## zinc blende GaP (space group F4̄3m)
r2SCAN results
average linear thermal expansion coefficient at 1000 K: 6.3 ppm/K
average linear thermal expansion coefficient at 1300 K: 6.4 ppm/K

## PtS₂ (space group C2/m)
rVV10 results
lattice parameter a: 6.252 angstrom
b: 3.609 angstrom
unit-cell parameter c: 10.72 angstrom
density ρ: 7.256 g/cc
avg. NN distance rNN: 2.430 angstrom
average distance d_avg from S to the 3 nearest atoms: 2.431 angstrom
experiment: PtS2 (hexagonal, P-3m1): density 7.85 g/cm³ (298 K)

## Ba3Sc2MoO9 (space group P-3m1), holes
r2SCAN+SOC results
highest power factor normalised by the relaxation time at room temperature: 27 ×10¹⁰ W/(m K² s)
highest power factor normalised by the relaxation time at 600 K: 46 ×10¹⁰ W/(m K² s)
highest power factor normalised by the relaxation time at 900 K: 54 ×10¹⁰ W/(m K² s)

## Al₂Zn₂Au₃ (space group C2/m)
r2SCAN results
mean atoms-in-molecules (AIM) basin volume for Au: 26.0 Å^3
mean atoms-in-molecules (AIM) basin volume for Zn: 12.8 Å^3
mean atoms-in-molecules (AIM) basin volume for Al: 7.5 Å^3